First-principles data

RbSbO₂ in C2/c
functional: r2SCAN+rVV10
cell volume per atom: 20.2 Å³/atom

MgNH in P4/nmm
functional: r2SCAN+rVV10
D_calc: 2.04 g cm⁻³
energy relative to competing phases: 24 meV atom⁻¹
crystal binding energy relative to isolated atoms: 3.72 eV per atom

LaBiTe₃ in C2/m
functional: HSE06 hybrid DFT
calculated band gap Eg: 1.13 eV

Pb₂TiReO₆ in C2/m
functional: r2SCAN meta-GGA
saturation magnetization: 0.00 T
absolute spin polarisation at the Fermi level: 0.0 %
energy of the lowest non-ferromagnetic order relative to the ferromagnetic state: -158.4 meV per magnetic atom